| crystal | space group | method | result |
|---|---|---|---|
| BaNi5Si3 | Cmcm | r²SCAN | cell volume (Z = 4) 525.2 Å³ |
| NiAg3 | P4/nmm | r²SCAN | cell volume 249.3 Å³; number of formula units Z 4 |
| Mg2SeTe | R-3m | LDA | cell volume (hexagonal axes) 267.2 Å³; number of formula units Z 3; volume per atom 22.27 Å³ |
| YNi6Si4 | P-6m2 | r²SCAN | cell volume 136.8 Å³; number of formula units Z 1; volume per atom 12.44 Å³ |
| CuAu-ordered copper aluminum sulfide | - | HSE06+D3 | cell volume 71.60 Å³; number of atoms in the cell 4 |
| Sc2GaN3 | C2/m | PBE | cell volume 264.1 Å³; number of atoms in the cell 24 |
| CsInBiH | P3m1 | SG4 | cell volume (Z = 1) 129.3 Å³; volume per atom 32.33 Å³ |
| calcium digermanide | P-3m1 | revTPSS | cell volume (Z = 1) 68.67 Å³ |
| CaPt5 | P6/mmm | PBEsol | cell volume 107.1 Å³; number of formula units Z 1 |
| GeSi5 | I-4m2 | r²SCAN | cell volume 245.9 Å³; number of formula units Z 2 |
| Au7ZnAl2 | I4/mmm | r²SCAN | cell volume 354.2 Å³; number of atoms in the cell 20 |
| Hg2PCl2 | P2_1/c | r²SCAN | cell volume 489.2 Å³; number of formula units Z 4 |
| EuAl2Si2 | P-3m1 | PET-OMat-S (machine-learned potential) | cell volume (5 atoms) 107.4 Å³; volume per atom 21.49 Å³ |
| CuCrZr2Se4 | P-3m1 | r2SCAN+rVV10 | cell volume (8 atoms) 153.7 Å³ |
| HfCuAg3Zn | R3m | PBEsol | cell volume (hexagonal axes) 297.1 Å³; number of atoms in the cell 18; volume per atom 16.51 Å³ |
| Sr2Au | Fm-3m | LDA | cell volume (Z = 4) 409.0 Å³ |